Crystal  Symmetry  System  Functional  Remark  Result  expt.
KLi2Bi  Pmmn  -  r²SCAN+rVV10  -  volume 28.5 Å3/atom  -
Sr2TaN3  Cmc21  n-type conduction  r²SCAN+SOC  -  maximum power factor divided by relaxation time at 300 K 6.1 ×10¹⁰ W/(m K² s); maximum power factor divided by relaxation time at 600 K 18 ×10¹⁰ W/(m K² s); maximum power factor divided by relaxation time at 900 K 32 ×10¹⁰ W/(m K² s)  -
Y3ScGeBiS2  Pm  -  MS-PBEl  -  calculated bandgap 0.00 eV  -
tetragonal CdSiAs2 (110)/B3 BeTe (110) interface  -  -  r²SCAN+rVV10 with HSE06 band edges  not checked against measurements  ΔEv (film relative to the substrate) 0.12 eV; ΔEc (film relative to the substrate) -0.81 eV  -
CaTiIr2Al  I-4m2  -  r²SCAN  -  ε2 at 0.5 eV excluding the intraband (Drude) term 45; ε2 at 0.75 eV excluding the intraband (Drude) term 32; ε2 at 1 eV excluding the intraband (Drude) term 27; ε2 at 1.25 eV excluding the intraband (Drude) term 26; ε2 at 1.5 eV excluding the intraband (Drude) term 16; ε2 at 2 eV excluding the intraband (Drude) term 19  -
RbAgSe4  P212121  nitrogen replacing selenium, site 4a at 0.14 0.36 0.82  r²SCAN+rVV10 with HSE06 band edges  -  N_unpaired (q = +1) 0.00; N_unpaired (q = 0) 1; N_unpaired (q = -1) 0.00  -
CdZn7Se8  F-43m  praseodymium replacing cadmium  r²SCAN with HSE06 band edges  further charges may be stable; 4f levels left out  ε(1+/0) − Ev 2.19 eV; Ec − ε(1+/0) 0.02 eV  -
C11H12O3  C2  -  r²SCAN+SOC  -  r2SCAN gap with SOC 2.50 eV  -
La3GaSn6  Cmmm  -  r²SCAN  -  shortest Sn–Sn bond length 2.95 Å; nearest-neighbour bond length d(La–Ga) 3.23 Å; nearest-neighbour bond length d(La–Sn) 3.33 Å  -
Mo9Se11  P63/m  -  r²SCAN  metallic, and in good metals electrons carry most of the heat  bulk modulus divided by modulus of rigidity 2.24; longitudinal speed of sound 3.13 km/s; transverse speed of sound 1.65 km/s; average acoustic velocity 1.85 km/s; Debye temperature TD 191 K; minimum lattice contribution to the thermal conductivity 0.43 W m⁻¹ K⁻¹  -
NbVNi14  P4/mmm  -  r²SCAN  -  saturation magnetization 0.31 T; Fermi-level spin polarization -81 %  -
Ba3Br5Cl  C2/c  -  r²SCAN+rVV10  -  me* (DOS) 1.4 m_0; effective DOS Nc (T = 300 K) 4.2e+19 per cm³; energy difference between the first and second conduction bands 0.00 eV; hole effective mass mp* 1.1 m_0; hole density-of-states effective mass 2.2 m_0; effective density of states in the valence band at 300 K 8.2e+19 per cm³  -
monoclinic Sc2O3  -  carbon replacing oxygen, site 2a at 0 0 0, in the growth that favours it most  r²SCAN with HSE06 band edges  further charges may be stable  defect formation energy at mid-gap 3.62 eV  -
CoGa2Al6  P-62m  -  r²SCAN  -  main component Vzz of the EFG tensor at Co 2.77 ×10²¹ V/m²; cobalt electric field gradient (EFG) asymmetry parameter 0.00; abs(CQ) for Co 28.2 MHz; highest zero-field quadrupole resonance frequency of the Co nuclei 6.03 MHz; main component Vzz of the EFG tensor at Ga 6.70 ×10²¹ V/m²; gallium electric field gradient (EFG) asymmetry parameter 0.00  -
film of cubic CsF (100) on kesterite-type Cu2ZnGeTe4 (001)  -  -  r²SCAN+rVV10  -  work of separation 0.491 J/m^2; shortest film–substrate distance 1.95 Å; interface dipole (ID) -2.67 eV  -
Ta2MoCo  P4/mmm  -  r²SCAN  -  ε2 at 0.5 eV excluding the intraband (Drude) term 64; ε2 at 0.75 eV excluding the intraband (Drude) term 26; ε2 at 1 eV excluding the intraband (Drude) term 20; ε2 at 1.25 eV excluding the intraband (Drude) term 23; ε2 at 1.5 eV excluding the intraband (Drude) term 28; ε2 at 2 eV excluding the intraband (Drude) term 30  -
ScNbSn  P4/nmm  -  OFR2  -  formation energy -0.47 eV atom⁻¹  -
fayalite (Fe2SiO4)  -  -  vdW-DF2  -  Fe spin magnetic moment ms 3.37 Bohr magnetons  ordered moment = 3.88 μB (fayalite, for Fe, 10 K, M1 site, canted, neutron diffraction)
SrScSb  I4/mmm  neutral antimony-on-scandium antisite defect, 30-atom cell, from the pure elements  r²SCAN+SOC  doubtful: it includes the strain energy of another functional's geometry  defect formation enthalpy ΔHf -0.39 eV  -
NaBa2IO6  Fm-3m  -  DD-RSH-CAM  -  calculated DD-RSH-CAM band gap 6.50 eV  -
NiAgPd2In2  P3m1  -2% biaxial strain in the (11-20) plane  HSE06  -  calculated bandgap 0.00 eV  -
La2Pt5Ga3  Ibam  -  r²SCAN  -  formation energy -1.04 eV atom⁻¹  -
AgCu3S2  Ibam  -  r²SCAN  -  hull distance 92 meV per atom; atomisation energy per atom 3.54 eV atom⁻¹; mass per unit volume 5.28 g/cm³  -
Ca3RuO6  R-3  -  r²SCAN  without LO-TO splitting  highest Γ-point phonon frequency 710 cm⁻¹  -